beta-Fe$_{2}$O(PO$_{4}$), (1 0 1) facet, terminated by a half layer of O over 3 O and, on the other side, terminated by a half layer of O over O and 3 Fe by r2SCAN → averaged surface energy E$_{surf}$ 1.48 J/m2, average of the principal surface stresses (mean of both faces, tension positive) 1.4 N/m
Ti$_{8}$PtSn$_{2}$ (space group C2/m), 119Sn Mössbauer spectroscopy by r2SCAN → chemical isomer shift of tin relative to SnO$_{2}$ or CaSnO$_{3}$ 1.58 mm/s, electric quadrupole splitting at the tin nucleus -0.40 mm/s, V$_{zz}$ at the Sn nucleus 4.79 ×10²¹ V/m², asymmetry parameter of the electric field gradient at Sn 0.33
K$_{2}$PdO$_{2}$ (space group Immm) by r2SCAN → shortest Pd–O bond length 2.06 Å, shortest K–O bond length 2.74 Å
YSc2N3 (space group P-3m1), Ho on Y's site, in the growth that favours it most by r²SCAN with HSE06 band edges → defect formation energy at mid-gap 0.01 eV
SrLaMnSbO6 (space group Pc) by r²SCAN+U → mean Mn spin magnetic moment including the spin polarization it induces 5 μ_B
Rb$_{3}$PrAc$_{2}$Se$_{6}$ (space group C2/m) by r²SCAN+rVV10 → enthalpy of formation -2.1 eV per atom
TiNb$_{5}$C$_{2}$As$_{2}$ (space group Amm2) by PBEsol → calculated energy band gap 0.0 eV
Ti$_{2}$NbBi (space group P4/mmm), (0 0 1) facet, terminated by a half layer of Bi over Ti by r2SCAN → Bi surface-atom displacement along the outward normal, referenced to the slab center -0.02 Å
λ-tantalum pentoxide by HSE06 → enthalpy of formation -2.9 eV per atom [observed: Ta2O5 (phase not stated): formation enthalpy -2040 kJ/mol, or -3.02 eV/atom (298 K)]
CuAuCdGeS3Te (space group P1), at 2 GPa by PBEsol → frequency of the lowest Γ-point optical mode (negative values denote imaginary frequencies) 31.28 cm-1
MnIrS$_{3}$ (space group R-3) by r2SCAN → absolute value of the nuclear quadrupole coupling constant of sulfur 12.1 MHz, highest S NQR frequency 6.16 MHz
TaRhCu (space group Ama2) by r2SCAN → elastic stiffness C11 367 GPa, elastic stiffness C12 127 GPa, elastic stiffness C13 141 GPa, elastic stiffness C22 366 GPa, elastic stiffness C23 164 GPa, elastic stiffness C33 384 GPa
AcFeNiGe2 (space group I-4m2), double counting: fixed, bands: r2scan, kelvin: 600 by r²SCAN+DMFT at 600 K with a fixed double counting → spectral weight on magnetic ions normalised to the total at the poorer edge of the DMFT energy gap, assigned 0 if there is no gap or a broad band sets it 0.00 %
β-bismuth triborate, positive charge carriers (holes) by HSE06 with spin–orbit coupling → highest power factor normalised by the relaxation time at 300 K 8.8 ×10¹⁰ W/(m K² s), highest power factor normalised by the relaxation time at 600 K 16 ×10¹⁰ W/(m K² s), highest power factor normalised by the relaxation time at 900 K 21 ×10¹⁰ W/(m K² s)
LiThF5 (space group I41/a) by r2SCAN → n(Th 6d) per atom summed over filled states 1.1, band center ε_6d − E$_{VBM}$ of occupied Th states -2.44 eV, n(Th 5f) per atom summed over filled states 0.5, band center ε_5f − E$_{VBM}$ of occupied Th states -1.54 eV, n(F 2p) per atom summed over filled states 5.5, band center ε_2p − E$_{VBM}$ of occupied F states -1.30 eV
ScNiRhGa (space group F-43m) by r2SCAN → intensity reflection coefficient at 450 nm 42 %, intensity reflection coefficient at 550 nm 42 %, intensity reflection coefficient at 633 nm 46 %, intensity reflection coefficient at 650 nm 48 %